DFT results

Crystal; Space group; Functional; Result
NbPtTe5; Cmcm, orthorhombic; hybrid DFT (HSE06); calculated band gap with spin-orbit coupling 0.00 eV
cubic SrZrO3(110)/MgF2(110) interface, coincidence cell 3; -; r2SCAN+rVV10 with HSE06 band edges; "valence offset (film less substrate) 3.08 eV; conduction offset (film less substrate) -1.70 eV"